r2SCAN+rVV10 predicts that Fm-3m Pt(111) on Pca21 HfO2(110), fit 2 (remark: this method failed a lab check: work of separation) has a work of separation of 1.77 J/m².

r²SCAN gives IrCaTl2O6 in P21/c a field gradient Vzz (Tl) of -16.2 ×10²¹ V/m², a field gradient's asymmetry (Tl) of 0.79, a field gradient Vzz (Ca) of -3.06 ×10²¹ V/m², a field gradient's asymmetry (Ca) of 0.85, a quadrupole coupling size (Ca) of 3.02 MHz and a highest NQR line (Ca) of 0.597 MHz.

r²SCAN gives Al replacing Co (next to 11 Co and 1 Cr) in Co8Cr in I4/mmm (1 out of 24) (remark: doubtful) a lattice constant a of 7.526 Å, a lattice constant c of 3.559 Å, a mean distance from the doped site to its 12 nearest neighbours of 2.539 Å and a change in volume per atom of 1.473 %.

optB86b-vdW gives Zr2HfSe6 in P-31c a calculated band gap of 0.36 eV.

r2SCAN+rVV10 predicts that AgICl2 in C2/m has a distance to the next valence band of 0.36 eV.

r²SCAN gives Ca3HfNb3N8 in R-3m a resistivity times mean free path along worst axis of 32.9 ×10⁻¹⁶ Ω m².

r²SCAN gives MnCoTe6 in R-3 a sizes of spin moments (with spin-orbit coupling, Mn) of 4.12 μB.

r2SCAN+rVV10 gives Fr2TlSbBr6 in Fm-3m an electron effective mass of 0.29 electron masses.